DFT results

[DFT-r2SCAN] AgZn₂AlSe₄ (I4̄2m): maximum longitudinal piezoelectric coefficient e33* = 0.08 C m⁻², max. longitudinal piezo coefficient d = 1.3 pC/N, largest piezoelectric shear constant d = 3.1 pC/N, abs(dh) = 0.0 pC/N, maximum g33 over all directions = 15.4 mV m/N, maximum thickness-mode electromechanical coupling coefficient k_t² = 0.1 %
[DFT-r2SCAN] Fe₃Ni (P2/m): ρ × λ (worst axis) = 11.3 ×10⁻¹⁶ Ω m², spin polarization of the current = 64 %
[DFT-r2SCAN] NaBaPO4 (P3m1): V/N = 14.1 Å³/atom
[HSE06+SOC] SiGe (Ge content 90.625%)/AlAs heterojunction, coherently strained to (110)-oriented Ge (remark: this method failed a lab check: barrier for electrons): CBO (AlAs − Si₀.₀₉₃₇₅Ge₀.₉₀₆₂₅) = 0.003 eV
[DFT-r2SCAN] CuAu₆In₂ (P4₂/mnm): plasma frequency = 6.69 eV, Fermi-surface rms average of vF = 11.1 ×10⁵ m/s, resistivity–mean free path product (ρλ) = 13.1 ×10⁻¹⁶ Ω m², ħω_p,min = 6.67 eV, largest principal value of ωp = 6.73 eV, ρλ product along the best axis = 12.9 ×10⁻¹⁶ Ω m²
[DFT-r2SCAN] MgNi₄O₈ (R3̄m): E_f = -1.31 eV/atom
[DFT-HSE06] CaYV₂O₆ (P2₁): calculated Eg = 1.98 eV
[DFT-r2SCAN] Zr₃FeIr₂Ga₂Al (Cm): average Zr Bader charge = 1.62 e, average Fe Bader charge = -1.05 e, average Ir Bader charge = -2.22 e, average Ga Bader charge = -0.28 e, average Al Bader charge = 1.19 e
[r²SCAN with HSE06 band edges] CaTe₃O₈ (C2/c), Cl substitutional on O, 8f site at (0.1, 0.24, 0.12), most favorable growth conditions for the defect: defect formation energy E^f for a mid-gap Fermi level = 1.93 eV
[PBEsol+SOC] Pb₂Mn₂S₃Te (Pm): largest local magnetic moment (spin contribution) = 4.046 Bohr magnetons, maximum absolute local orbital moment = 0.021 Bohr magnetons
[r²SCAN+rVV10] hexagonal MoP (0001) on tetragonal SrZnF₄ (101): shortest interatomic distance across the interface = 2.11 Å, interface dipole barrier = 0.36 eV
[DFT-r2SCAN] LiBa₃TcO₆ (C2/c): electron density-of-states effective mass = 2.9 m_0, 300 K effective density of conduction-band states NC = 1.2e+20 cm⁻³, E(next same-spin CB) − E(lowest CB) = 0.05 eV, E_CBM(opposite spin) − E_CBM = 0.72 eV, hole effective mass = 3.6 m_0, hole density-of-states effective mass = 2.2 m_0
[r²SCAN+rVV10] Cu₂CrTe₄ (I4̄2m): E_f = -0.03 eV/atom
[DFT-r2SCAN] Ti₂NbB₆ (P6/mmm): absorption cross section per unit volume of a small sphere in water from 400 to 700 nm = 15 μm²/μm³, absorption cross section per unit volume of a small sphere in water from 700 to 1350 nm = 6.1 μm²/μm³
[r²SCAN+U+rVV10] Cu₃Zn(OH)₆Cl₂ (P3̄m1): unsigned quadrupole coupling constant (QCC) of Zn = 12.5 MHz, highest nuclear quadrupole resonance frequency of zinc = 3.74 MHz, EFG tensor eigenvalue Vzz for O = 9.32 ×10²¹ V/m², EFG asymmetry parameter η at the O site = 0.14, unsigned quadrupole coupling constant (QCC) of O = 5.77 MHz, highest nuclear quadrupole resonance frequency of oxygen = 1.72 MHz
[DFT-r2SCAN] Ti₂VPtC (P4/mmm): average Ti Bader charge = 1.58 e, average V Bader charge = 1.19 e, average Pt Bader charge = -2.24 e, average C Bader charge = -2.12 e